DFT results

formula & space group & theory & fraction of the lattice thermal conductivity due to wave-like tunneling at room temperature with the HSE06 hybrid functional [%] & highest-to-lowest directional ratio of lattice thermal conductivity κl at room temperature obtained by solving the BTE with HSE06 & smallest eigenvalue of κ_lat (HSE06, phonon BTE, T = 300 K) [W/m-K] & mean fractional phonon linewidth ⟨Γ/ω⟩ at room temperature from HSE06 [%] & average lattice thermal conductivity at room temperature from the Boltzmann transport equation (HSE06) [W/m-K] \\
\hline
Cd2Sn2AsP3 & C2, no. 5 & Boltzmann equation in the hybrid HSE06 & 0.34 & 1.20 & 13.19 & 0.8 & 14.50 \\